## Ca10Ge16B6O51 (#32)
RPBE results
unit cell volume (166 atoms): 2015 Å³

## GaIn2Sc4N7 (#160)
DFT-PBEsol results
unit cell volume (hexagonal axes, 42 atoms): 474.6 Å³
volume per atom: 11.30 Å³